{"compound": "(100)-oriented ZrVSe4 surface", "space_group": "P21, No. 4", "system": "11.1 Å thick film", "method": "PBEsol+DMFT", "remark": "doubtful: the cells may differ in a second way, such as a distortion that only some of them made, so their differences needn't come from the stated change", "electronic heat capacity coefficient [mJ/(mol K²)]": 17.592}